First-principles data

NaCl-type lanthanum nitride was studied in vdW-DF3-opt2, where its unit-cell volume equals 146.9 Å³, its number of formula units Z equals 4 and its volume per atom equals 18.36 Å³.
FeLaSi3 (Fmm2, No. 42) was studied in HSE06, where its unit cell volume (20 atoms) equals 333.4 Å³ and its volume per atom equals 16.67 Å³.
Within HISS, MgNi2Te3 (P6322) is found to have a unit-cell volume of 245.3 Å³ and a number of formula units Z of 2.
Within HSE06, Ga7InAg8O16 (R-3m, No. 166) is found to have a unit-cell volume (hexagonal axes) of 1188 Å³ and a number of formula units Z of 3.
MgGaInSe4 (R3m, No. 160) was studied in revTPSS, where its volume of the unit cell (hexagonal axes, Z = 3) equals 541.1 Å³.
PtFe3Zr8 (C222, No. 21) was studied in MACE-MPA-0 (machine-learned potential), where its cell volume V (24 atoms) equals 462.1 Å³ and its volume per atom equals 19.26 Å³.
Within r²SCAN+rVV10, SnTiAg2O6 (P2/m, No. 10) is found to have a volume of the conventional unit cell of 120.6 Å³, a number of atoms in the cell of 10 and a volume per atom of 12.06 Å³.
AlGaMgO4 (P4122, No. 91) was studied in r²SCAN, where its volume of the conventional unit cell (28 atoms) equals 269.6 Å³ and its volume per atom equals 9.630 Å³.
AlGaSe2 (I4/mcm, No. 140) was studied in SCAN+rVV10, where its cell volume equals 373.5 Å³, its number of formula units Z equals 4 and its volume per atom equals 23.34 Å³.
Within r²SCAN, SnGeO4 (Cm, No. 8) is found to have a volume of the conventional unit cell of 298.1 Å³ and a number of formula units Z of 4.
Mg2SrBa (P4/mmm, No. 123) was studied in HSE06, where its unit cell volume equals 158.9 Å³ and its number of formula units Z equals 1.
Mg2Sc2Zr (I4/mmm) was studied in AM05, where its cell volume equals 228.7 Å³, its number of formula units Z equals 2 and its volume per atom equals 22.87 Å³.
Al2In2N3As (Pm, No. 6) was studied in PET-MAD-S 1.6 (machine-learned potential), where its unit cell volume (Z = 1) equals 122.4 Å³ and its volume per atom equals 15.30 Å³.
Within PBEsol, wurtzite MgSe (P63mc) is found to have a volume of the unit cell (Z = 2) of 104.6 Å³ and a volume per atom of 26.14 Å³.
Cu2Ni2Ca3Si4 (Immm, No. 71) was studied in r²SCAN, where its volume of the unit cell (Z = 2) equals 387.0 Å³.
Within PBEsol, SiSn (P63mc) is found to have a unit cell volume of 107.5 Å³ and a number of formula units Z of 2.
BiTe2O5I (Amm2) was studied in r²SCANh, where its cell volume V (18 atoms) equals 366.8 Å³ and its volume per atom equals 20.38 Å³.
Sr4SiGeO8 (F222, No. 22) was studied in vdW-DF3-opt2, where its conventional cell volume equals 869.5 Å³ and its number of atoms in the cell equals 56.
Within r²SCAN, Co5O8P (I-4m2, No. 119) is found to have a conventional cell volume of 279.2 Å³ and a number of atoms in the cell of 28.
Within PBEsol, kesterite CZTS is found to have a unit-cell volume (16 atoms) of 311.0 Å³ and a volume per atom of 19.44 Å³.
Al2Ni3Ge (P4/mmm, No. 123) was studied in r²SCAN, where its cell volume V (Z = 1) equals 71.70 Å³.
Within LDA, Al6P5As (P3m1, No. 156) is found to have a unit cell volume of 244.5 Å³ and a number of atoms in the cell of 12.
Within EAM (force field), PdPtFe2 (Pmmm, No. 47) is found to have a unit cell volume (Z = 1) of 52.02 Å³.
Within MACE-MPA-0 (machine-learned potential), BeMgGe2P4 (C2, No. 5) is found to have a cell volume (Z = 2) of 319.7 Å³.
beryllium bromide (Ibam, No. 72) was studied in PBE, where its conventional cell volume (12 atoms) equals 432.1 Å³ and its volume per atom equals 36.01 Å³.
Within r²SCAN, Cs2BeSiO4 (F-43m) is found to have a volume of the conventional unit cell of 462.1 Å³ and a number of atoms in the cell of 32.
Within r²SCAN, PtSiS (Pbca) is found to have a cell volume of 397.7 Å³ and a number of atoms in the cell of 24.
Within PBEsol, BAlAs2 (Pmn21, No. 31) is found to have a cell volume (8 atoms) of 142.9 Å³.
Fe7TiZr (Cm, No. 8) was studied in MACE-MPA-0 (machine-learned potential), where its conventional cell volume (18 atoms) equals 239.5 Å³.
CuAgSb (F-43m, No. 216) was studied in HISS, where its unit cell volume equals 235.2 Å³ and its number of atoms in the cell equals 12.
Mo5WTa4 (P4/mmm, No. 123) was studied in r²SCAN, where its unit cell volume (10 atoms) equals 164.6 Å³.
double perovskite WCaSr2O6 (P21/c, No. 14) was studied in HSE06, where its unit cell volume equals 276.8 Å³ and its number of atoms in the cell equals 20.